Calculated properties

DFT-PBEsol run on orthorhombic AgCaLaSeTe2 (space group Cmcm) finished: unit cell volume (Z = 4) = 673.8 Å³
TM run on monoclinic GeI2Sr4Te (space group P2/m) finished: conventional cell volume = 300.8 Å³, number of atoms in the cell = 8
RPBE run on tetragonal Hf3Si2 (space group P4/mbm) finished: unit cell volume (10 atoms) = 185.0 Å³
MACE-MPA-0 (machine-learned potential) run on orthorhombic CN2Ti3 (space group Immm) finished: volume of the conventional unit cell = 116.1 Å³, number of formula units Z = 2, volume per atom = 9.673 Å³
DFT-r2SCAN run on B1 lanthanum nitride finished: cell volume V = 149.3 Å³, number of formula units Z = 4
DFT-r2SCAN run on hexagonal Fe3SiW2 (space group P63/mmc) finished: volume of the conventional unit cell (Z = 2) = 151.1 Å³
r2SCAN+rVV10 run on triclinic Cd16Mg7Se32VZn8 (space group P1) finished: cell volume V (Z = 1) = 1673 Å³
PET-MAD-S 1.6 (machine-learned potential) run on trigonal ordered In0.25Ga0.75As0.75Sb0.25 (space group P3m1) finished: volume of the conventional unit cell (8 atoms) = 206.1 Å³
DFT (LDA) run on monoclinic C3GaGeNSi2 (space group Pm) finished: cell volume = 85.76 Å³, number of formula units Z = 1
BEEF-vdW run on tetragonal InMoNi6 (space group P4/mmm) finished: unit cell volume (Z = 1) = 101.4 Å³, volume per atom = 12.67 Å³
rev-vdW-DF2 run on AuGaSe2 (space group I-42d) finished: unit cell volume = 400.8 Å³, number of formula units Z = 4, volume per atom = 25.05 Å³
DFT-HSE06 run on SrMgTaPt2 (space group I-4m2) finished: cell volume = 215.9 Å³, number of atoms in the cell = 10